Computed values

According to DFT-r2SCAN, a Cl interstitial in orthorhombic perovskite LaInO3 (remark: with the framework broken) has a binding energy of one added Cl atom of -3.47 eV.